DFT results

Crystal, Space group, Functional, Result
hcp Ir, -, PBEsol, cell volume 28.30 Å³; number of atoms in the cell 2
VHf2O6, P-3m1, PBEsol, cell volume (9 atoms) 90.14 Å³
Hf3TaPd2Sb6, Fmm2, HISS, cell volume 1027 Å³; number of atoms in the cell 48
Ba4Ge3O10, I4/mmm, MACE-MPA-0 (machine-learned potential), cell volume (Z = 2) 467.0 Å³